[r2SCAN + SOC] Na3RuH7 (space group P4_2/mnm), conduction electrons: highest power factor over relaxation time (300 K) = 9.8 ×10¹⁰ W/(m K² s), highest power factor over relaxation time (600 K) = 21 ×10¹⁰ W/(m K² s), highest power factor over relaxation time (900 K) = 32 ×10¹⁰ W/(m K² s)